According to r2SCAN meta-GGA, Ca2GaSn (space group Amm2) has a density of states at the Fermi level with spin-orbit coupling of 0.27 per eV per atom.
At the r2SCAN meta-GGA level, BaMg4Au2 (space group P42/mnm) shows a density of states at the Fermi level with spin-orbit coupling of 0.44 per eV per atom.
According to r2SCAN meta-GGA, BaMg2Pt (space group Cmcm) has a density of states at the Fermi level with spin-orbit coupling of 0.53 per eV per atom.
According to r2SCAN meta-GGA, Li4MnPu3Se8 (space group R-3m) has a density of states at the Fermi level with spin-orbit coupling of 0.31 per eV per atom.
At the r2SCAN meta-GGA level, Co2Rh5Pt5 (space group C2/m) shows a density of states at the Fermi level with spin-orbit coupling of 1.09 per eV per atom and a cohesive energy with SOC of 5.16 eV/atom.
According to r2SCAN meta-GGA, TiCu$_2$Au (space group F$\bar{4}$3m) has a density of states at the Fermi level with spin-orbit coupling of 0.74 per eV per atom.
At the r2SCAN meta-GGA level, CuAu$_9$In$_2$ (space group P4/mmm) shows a density of states at the Fermi level with spin-orbit coupling of 0.31 per eV per atom.
At the r2SCAN meta-GGA level, YbFe$_2$P$_2$ (space group I4/mmm) shows a density of states at the Fermi level with spin-orbit coupling of 0.95 per eV per atom.
At the r2SCAN meta-GGA level, Ca$_2$Ag$_3$Sn (space group Fmmm) shows a density of states at the Fermi level with spin-orbit coupling of 0.32 per eV per atom.
According to r2SCAN meta-GGA, Hf$_3$NbRh$_2$ (space group P4/mmm) has a density of states at the Fermi level with spin-orbit coupling of 0.63 per eV per atom and a cohesive energy with SOC of 6.44 eV/atom.
At the r2SCAN meta-GGA level, SrPd2GaSn (space group P4/nmm) shows a density of states at the Fermi level with spin-orbit coupling of 0.54 per eV per atom.
According to r2SCAN meta-GGA, UAu2In (space group Fm-3m) has a density of states at the Fermi level with spin-orbit coupling of 0.69 per eV per atom.
At the r2SCAN meta-GGA level, MgHf$_2$Co$_2$Ir$_2$Al (space group P$\bar{4}$m2) shows a density of states at the Fermi level with spin-orbit coupling of 0.28 per eV per atom and a cohesive energy with SOC of 5.64 eV/atom.
According to r²SCAN+rVV10, Y$_2$HgI$_2$ (space group R$\bar{3}$m) has a density of states at the Fermi level with spin-orbit coupling of 0.30 per eV per atom.
At the r2SCAN meta-GGA level, LaSnGe$_2$ (space group P4/mmm) shows a density of states at the Fermi level with spin-orbit coupling of 0.55 per eV per atom.
At the r²SCAN+rVV10 level, CuInZrTe$_3$ (space group Cmcm) shows a density of states at the Fermi level with spin-orbit coupling of 0.07 per eV per atom.